First-principles data

formula & space group & system & measured & method & result \\
\hline
Sc2GeTe4 & C2/m & - & - & DFT-HSE06 & calculated smallest direct gap 1.27 eV; calculated SOC-corrected band gap 0.69 eV \\
Co1 O9 P3 & Pccn, orthorhombic & - & - & DFT-HSE06 & calculated smallest direct gap 3.28 eV \\
Sb2 Se3 & P$\bar{3}$m1, trigonal & - & Sb2 Se3 (orthorhombic, Pnma): smallest direct gap 1.17 eV (298 K) & DFT-HSE06 & calculated smallest direct gap 0.43 eV \\
HgCl & I4/mmm & on the r2SCAN+rVV10 structure & - & DD-r2SCANH with spin-orbit coupling & calculated smallest direct gap 4.62 eV \\
Zn(N3)2 & P21/c & - & - & r2SCAN+rVV10 & calculated smallest direct gap 4.25 eV \\
Ca1 Cl8 Fe2 & C2/c, monoclinic & - & - & r2SCAN+U+rVV10 & calculated smallest direct gap 2.73 eV \\
Cl7 Mo3 Se1 & Cm, monoclinic & - & - & DFT-HSE06 & calculated smallest direct gap 2.20 eV \\
RbNa3(NO3)4 & R32 & - & - & DFT-HSE06 & calculated smallest direct gap 4.95 eV; calculated SOC-corrected band gap 4.95 eV \\
Ac2 Mg1 Mn1 S6 & P2$_{1}$/c, monoclinic & - & - & DFT-r2SCAN & calculated smallest direct gap 0.46 eV; calculated SOC-corrected band gap 0.40 eV \\
Ag1 F4 Rh1 & C2/c, monoclinic & - & - & DFT-HSE06 & calculated smallest direct gap 3.38 eV; calculated SOC-corrected band gap 3.23 eV \\
Ag1 O4 P1 Zn1 & I$\bar{4}$, tetragonal & - & - & DFT-HSE06 & calculated smallest direct gap 4.31 eV; calculated SOC-corrected band gap 3.72 eV \\
F6 Pb2 Zn1 & P4$_{2}$/ncm, tetragonal & - & - & DFT-HSE06 & calculated smallest direct gap 5.99 eV; calculated SOC-corrected band gap 5.55 eV; calculated minimum direct band gap with spin-orbit coupling 5.64 eV \\
Al2 Fe4 O9 & P$\bar{3}$c1, trigonal & - & - & DFT-HSE06 & calculated smallest direct gap 3.46 eV; calculated density 4.89 g/cm^3; ΔE vs. competing phases 34 meV atom⁻¹ \\
F2 Na1 O2 U1 & P2$_{1}$/c, monoclinic & - & - & DFT-HSE06 & calculated smallest direct gap 3.93 eV \\
Ac2 C1 Cl1 N3 & Cmmm, orthorhombic & - & - & DFT-HSE06 & calculated smallest direct gap 3.34 eV; calculated SOC-corrected band gap 2.59 eV; calculated minimum direct band gap with spin-orbit coupling 3.32 eV \\
Hg1 Ni5 O6 & R$\bar{3}$m, rhombohedral & - & - & r2SCAN+U & calculated smallest direct gap 1.35 eV \\